Task: estimate the PET-OMat-S (machine-learned potential) result for TaNb2TiC4 (space group P3m1).
Answer: unit-cell volume 103.5 Å³ and number of atoms in the cell 8

Q: What does PET-OMat-S (machine-learned potential) give for Ca₂GeSiN₄ (space group I-4)?
A: The unit-cell volume is 207.0 Å³ and the number of formula units Z is 2.

Task: estimate the PET-OMAD-S (machine-learned potential) result for LiCaAs (space group I4/mmm).
Answer: unit-cell volume 253.0 Å³, number of atoms in the cell 12 and volume per atom 21.08 Å³

Q: What does r2SCAN give for PbZnCdGeAs₄ (space group I-4)?
A: The unit-cell volume (Z = 2) is 417.8 Å³ and the volume per atom is 26.12 Å³.

Task: estimate the PET-OMat-S (machine-learned potential) result for Ti₃HfO₈ (space group Immm).
Answer: unit-cell volume 268.7 Å³ and number of formula units Z 2

Task: estimate the PET-OMat-S+D3(BJ) (machine-learned potential) result for MgZn3Se2Te2 (space group Pmm2).
Answer: unit-cell volume (8 atoms) 210.4 Å³

Q: What does r2SCAN give for AuIr₂La₃ (space group R-3c)?
A: The unit-cell volume (hexagonal axes, 36 atoms) is 955.1 Å³ and the volume per atom is 26.53 Å³.

Q: What does r2SCAN+rVV10 give for Ga₂YSi₂ (space group P-3m1)?
A: The unit-cell volume is 99.45 Å³ and the number of atoms in the cell is 5.

Q: What does r2SCAN give for calcium tetraboride (CaB₄) (space group P4/mbm)?
A: The unit-cell volume is 208.8 Å³ and the number of atoms in the cell is 20.

Q: What does rev-vdW-DF2 give for Zr₂Hf₂S₅Se₃ (space group Pm)?
A: The unit-cell volume is 279.5 Å³ and the number of formula units Z is 1.

Task: estimate the PET-OMat-S (machine-learned potential) result for cobalt monogermanide (CoGe) (space group Pnma).
Answer: unit-cell volume 106.5 Å³ and number of atoms in the cell 8

Q: What does r2SCAN give for Sc₂SeS (space group R-3m)?
A: The unit-cell volume (hexagonal axes) is 228.1 Å³ and the number of formula units Z is 3.

Q: What does r2SCAN give for aluminum metaphosphate (AlP₃O₉) (space group C2/c)?
A: The unit-cell volume (Z = 4) is 610.5 Å³.

Task: estimate the r2SCAN result for FeCoSr₄N₄ (space group Amm2).
Answer: unit-cell volume 1072 Å³ and number of formula units Z 6

Task: estimate the PBEsol result for Rb2PtI6 (space group Fm-3m).
Answer: unit-cell volume (Z = 4) 1378 Å³ and volume per atom 38.29 Å³

Task: estimate the r2SCAN+U result for Ta₆Ti₃O₁₄ (space group P-1).
Answer: unit-cell volume (Z = 1) 279.7 Å³ and volume per atom 12.16 Å³

Q: What does HISS give for K2Pb2S3 (space group C2/m)?
A: The unit-cell volume (Z = 2) is 457.7 Å³.

Q: What does PBE give for Ni₂Sc₃Si₃ (space group Cmcm)?
A: The unit-cell volume is 505.6 Å³ and the number of atoms in the cell is 32.

Task: estimate the PBE result for Ir₁₁Er₃B₄ (space group Cmmm).
Answer: unit-cell volume 532.8 Å³ and number of formula units Z 2

Task: estimate the rMS-RPBEl result for InAlCa (space group I4/mmm).
Answer: unit-cell volume (Z = 4) 313.5 Å³ and volume per atom 26.13 Å³

Task: estimate the optPBE-vdW result for zirconium monosilicide (ZrSi) (space group Fm-3m).
Answer: unit-cell volume 159.4 Å³ and number of atoms in the cell 8

Q: What does LDA give for double perovskite InCuCs₂Br₆?
A: The unit-cell volume (Z = 4) is 1150 Å³.

Task: estimate the RPBE result for NbTaN (space group P4/nmm).
Answer: unit-cell volume 80.88 Å³, number of atoms in the cell 6 and volume per atom 13.48 Å³

Task: estimate the r2SCAN+U result for TiO2-II (space group Pbcn).
Answer: unit-cell volume (12 atoms) 123.1 Å³

Q: What does r2SCAN give for silver metasilicate (Ag₂SiO₃) (space group Cmc2₁)?
A: The unit-cell volume is 331.0 Å³, the number of atoms in the cell is 24 and the volume per atom is 13.79 Å³.

Q: What does r2SCAN give for Hf₄CaSr₃Sb₈ (space group R-3m)?
A: The unit-cell volume (hexagonal axes) is 1420 Å³ and the number of formula units Z is 3.

Task: estimate the PBEsol result for EuAg2Au3 (space group P6/mmm).
Answer: unit-cell volume 121.5 Å³ and number of formula units Z 1

Task: estimate the r2SCAN+rVV10 result for Ba2CaO2I2 (space group I4/mmm).
Answer: unit-cell volume (Z = 2) 375.1 Å³

Q: What does PBEsol give for Al₂Ga₂BSb₅ (space group R3m)?
A: The unit-cell volume (hexagonal axes, Z = 3) is 798.7 Å³.

Task: estimate the MACE-MPA-0 (machine-learned potential) result for AlNiGe (space group P4/nmm).
Answer: unit-cell volume (Z = 2) 87.55 Å³ and volume per atom 14.59 Å³

Q: What does PBE give for Nd₂Sb (space group I4/mmm)?
A: The unit-cell volume is 372.2 Å³ and the number of formula units Z is 4.

Task: estimate the MACE-MPA-0 (machine-learned potential) result for Fe6AgNi (space group P-6m2).
Answer: unit-cell volume (Z = 1) 101.0 Å³ and volume per atom 12.62 Å³